crystal & symmetry & system & method & mean lattice thermal conductivity in r2SCAN at 300 K [W/(m K)] & lattice thermal conductivity in its worst direction at 300 K by the Boltzmann equation in r2SCAN [W/(m K)] & ratio of the best direction's lattice thermal conductivity to the worst's at 300 K by the Boltzmann equation in r2SCAN & mean width of the phonons, as a share of their frequency, at 300 K by the Boltzmann equation in r2SCAN [%] & share of the lattice thermal conductivity that is tunnelling between modes at 300 K by the Boltzmann equation in r2SCAN [%] \\
\hline
Cs6Rb2HfSnO8 & P21 & temperature: 300 & Boltzmann equation in r2SCAN & 0.54 & 0.52 & 1.11 & 7.90 & 51.00 \\